Computed values

Crystal & Space group & System & Theory & Result \\
\hline
Cd2NaSbTe & P3m1 & temperature: 600 & PET-MAD, anharmonic (SCPH), on a structure that the potential relaxed and DFT didn't & vibrational free energy F_vib at T = 600 K (SCPH, ML potential) -250.0 meV/atom; vibrational entropy at 600 K from SCPH with a machine-learning potential 324.0 J/(mol K); minimum T with no imaginary phonon modes (SCPH + MLIP) 0.0 K \\
dithallium tritelluride (Tl2Te3) & C2/c & temperature: 600 & PET-OMat, anharmonic (SCPH), on a structure that the potential relaxed and DFT didn't & vibrational free energy F_vib at T = 600 K (SCPH, ML potential) -331.4 meV/atom; vibrational entropy at 600 K from SCPH with a machine-learning potential 390.5 J/(mol K) \\
AgBiSn3Te5 & R3m & temperature: 600 & PET-OMat, anharmonic (SCPH), on a structure that the potential relaxed and DFT didn't & vibrational free energy F_vib at T = 600 K (SCPH, ML potential) -285.2 meV/atom; vibrational entropy at 600 K from SCPH with a machine-learning potential 707 J/(mol K) \\
SrSn4Te5 & I4/m & temperature: 600 & PET-OMAD, anharmonic (SCPH), on a structure that the potential relaxed and DFT didn't & vibrational free energy F_vib at T = 600 K (SCPH, ML potential) -264.6 meV/atom; vibrational entropy at 600 K from SCPH with a machine-learning potential 674 J/(mol K); minimum T with no imaginary phonon modes (SCPH + MLIP) 0.0 K \\